HSE06 run on TiO2 [P42/n] finished: computed Eg = 5.09 eV [lab value: TiO2 (anatase, I41/amd): band gap = 3.2 eV (bulk)]
r²SCAN run on CsKS2 [Imm2] finished: unit-cell parameter a = 4.942 angstrom, lattice parameter b = 7.262 angstrom, lattice parameter c = 8.666 angstrom, D_calc = 2.522 g/cm³, average nearest-neighbor distance = 2.711 angstrom, avg. distance from K to its 6 NNs = 3.363 angstrom
r2SCAN with HSE06 band edges run on Zn4BeS5 [I-4m2], Zn monovacancy, Wyckoff 4e, x = 0, y = 0, z = 0.2 (remark: further charges may be stable) finished: zero-phonon transition energy for electron capture by the q = -1 defect = 2.52 eV, structural relaxation energy after a defect of charge -1 captures an electron = 0.36 eV, average phonon energy ⟨ħω⟩ for electron trapping at a defect of charge -1 = 30 meV, lower bound on the HR factor for electron capture at charge -1 = 12.1, classical barrier for nonradiative electron capture in the -1 charge state = 3.21 eV, emission peak energy for radiative electron capture in charge state -1 = 2.15 eV
r²SCAN run on CaPdAuSn [F-43m], 119Sn Mössbauer spectrum finished: Sn Mössbauer isomer shift with respect to CaSnO3 or SnO2 = 1.90 mm/s, quadrupolar splitting for Sn = 0.00 mm/s
PET-OMAD-S (machine-learned potential) run on BaSr2SnO [P4/mmm] finished: aggregate shear-wave velocity VS = 2.446 km s⁻¹, Debye temperature (elastic) = 264.1 K
r2SCAN+rVV10 run on I4/mcm Nb5Si3(100) on I4/mmm Cs2HgO2(001) (remark: this method failed a lab check: work of separation) finished: interfacial work of separation = 2.22 J/m²
r²SCAN run on Cr2P3 [C2/m] (remark: metallic, and in good metals electrons carry most of the heat) finished: B/G ratio = 1.14, longitudinal wave velocity = 6.81 km s⁻¹, transverse sound velocity = 4.33 km s⁻¹, Debye velocity = 4.76 km s⁻¹, Debye temperature TD = 580 K, minimum lattice thermal conductivity κ_min = 1.4 W/(m·K)
r²SCAN run on Sr2Re6S11 [R-3c] finished: hull distance = 0.0 meV/atom, E_coh = 5.30 eV atom⁻¹, D_calc = 7.17 g/cm³, spin-orbit-corrected formation energy per atom = -0.991 eV atom⁻¹
r²SCAN run on CaY3Ag2 [Pmc21] finished: imaginary dielectric function ε2 (interband only) at 3 eV = 8.1, imaginary dielectric function ε2 (interband only) at 5 eV = 3.7
vdW-DF3-opt1 run on Zr4Al [I4/m], (1 1 0) surface plane, d_slab = 14.9 Å finished: D(E) averaged from about 0.2 eV below to about 0.2 eV above EF = 1.413 states/eV per atom
r2SCAN+rVV10 run on Sn2S3 [P2_1/m], two-dimensional (2D) nanosheet, 2-layer finished: cleavage energy Ecl = 0.34 J/m²
r²SCAN run on Ba3Pd2Au4 [C2/m] finished: average volume per atom = 27.6 Å3/atom